* La₃Bi₃O₁₁ (Pn3̄): r2SCAN, from the optical spectrum Drude plasma frequency 0.77 eV
* MnFe₄Ga (P1̄): r2SCAN, from the optical spectrum Drude plasma frequency 4.75 eV
* TiTaMo (C2/m): r2SCAN, from the optical spectrum Drude plasma frequency 4.14 eV
* Fe₃Ge (Pm3̄m): r2SCAN, from the optical spectrum Drude plasma frequency 5.41 eV
* Ta₄SiC₂ (Cmcm): r2SCAN, from the optical spectrum Drude plasma frequency 3.04 eV
* Cr₂AlC MAX phase (P6₃/mmc): r2SCAN, from the optical spectrum Drude plasma frequency 2.78 eV
* ZrCoSi (Pnma): r2SCAN, from the optical spectrum Drude plasma frequency 1.86 eV
* Y₂AgAl₃ (Cm), wavelength: 633, thickness: 10: PBEsol, from the optical spectrum Drude plasma frequency 3.32 eV
* Sc3TiNi4 (P4/mmm): r2SCAN, from the optical spectrum Drude plasma frequency 4.84 eV
* Ti8Rh7Al15 (Imm2): r2SCAN, from the optical spectrum Drude plasma frequency 1.37 eV
* Ca₂InS₃ (P3̄m1): r2SCAN+rVV10, from the optical spectrum Drude plasma frequency 0.95 eV
* Ca₄Ti₂Ta₃N₉ (P2/m): r2SCAN, from the optical spectrum Drude plasma frequency 3.76 eV
* K₂ZnSb (R3m): r2SCAN, from the optical spectrum Drude plasma frequency 2.13 eV
* Bi₉Te (Pmma): r2SCAN+rVV10, from the optical spectrum Drude plasma frequency 4.60 eV
* cubic BaFeO₃, wavelength: 633, thickness: 10: r2SCAN+U, from the optical spectrum Drude plasma frequency 3.13 eV
* Ca₃Cu₂Ge₃ (Cmcm): r2SCAN, from the optical spectrum Drude plasma frequency 3.37 eV